DFT results

Formula; Space group; Functional; ħω_p [eV]; rms electron group velocity at EF [×10⁵ m/s]; ρ0 × λ [×10⁻¹⁶ Ω m²]; Plasma frequency along the direction where it is lowest [eV]; ħω_p (max) [eV]; ρλ product along the best axis [×10⁻¹⁶ Ω m²]
ScZr3In4; P4/mmm; r2SCAN; 4.46; 5.50; 14.2; 3.19; 4.98; 11.5
La5Ni2Ag; I4/mcm; r2SCAN; 2.31; 2.43; 25.2; 2.30; 2.32; 24.6
Y6BiAs2Te3; C2/m; r²SCAN+rVV10; 2.76; 5.08; 35.0; 2.29; 3.31; 24.3
Ti5Ta2Co2Zn; P4/mbm; r2SCAN; 3.00; 2.76; 16.8; 1.46; 4.78; 7.18
Ti4PdN2; Cmcm; r2SCAN; 3.21; 2.88; 14.6; 2.00; 4.22; 9.05
Zr6Sb2As; Amm2; r2SCAN; 2.26; 2.08; 24.1; 2.18; 2.30; 22.7
Y2NiRh4As3; P-4m2; r2SCAN; 2.61; 2.94; 24.1; 2.11; 2.83; 21.1
TiNi3-type ThPd3; P63/mmc; r2SCAN; 3.03; 5.40; 33.9; 2.96; 3.07; 33.7
Ti3GaCN; P-3m1; r2SCAN; 2.60; 2.74; 21.2; 1.44; 3.01; 15.9
TaNbP; Pnma; r2SCAN; 4.06; 4.43; 14.5; 3.54; 4.78; 11.3
Ir2ZrAl; I4/mmm; r2SCAN; 5.15; 8.95; 16.8; 1.29; 8.74; 5.88
Sr2AgZn2; C2/m; r2SCAN; 3.32; 4.41; 21.8; 2.44; 3.86; 16.4
TaRhGe; P-6m2; r2SCAN; 3.00; 5.27; 30.0; 2.53; 3.21; 27.4
MgNi3Rh3P4; P-6m2; r2SCAN; 3.22; 3.66; 18.0; 3.09; 3.47; 14.9
NbNi2Zn2; Cmmm; r2SCAN; 5.33; 5.17; 9.69; 4.83; 5.72; 8.06
HfCuIn; Cmcm; r2SCAN; 3.91; 4.96; 17.2; 3.11; 4.46; 13.2
Sr2Ni3CuSi2; P3m1; r2SCAN; 5.20; 6.60; 12.6; 0.78; 6.34; 8.49
Ta6MoFe5; Cmmm; r2SCAN; 3.50; 3.20; 14.1; 3.16; 3.76; 12.6
Th5Sn3; P63/mcm; r2SCAN; 2.76; 3.91; 27.6; 2.35; 3.43; 19.7
Hf5TaFe4; P4/mmm; r2SCAN; 3.55; 3.97; 16.5; 1.51; 4.21; 11.8
EuBCO (Ba2EuCu3O7); -; r2SCAN; 1.97; 2.96; 40.2; 0.36; 2.99; 18.9
Rh2NiGa; P4/mmm; r2SCAN; 4.34; 4.40; 12.8; 4.10; 4.78; 10.3
Mg3CuZn2; Cmmm; r2SCAN; 8.17; 12.3; 9.41; 7.94; 8.32; 9.03
Cu2InS3; Fdd2; r2SCAN; 2.28; 2.96; 29.9; 1.98; 2.48; 24.6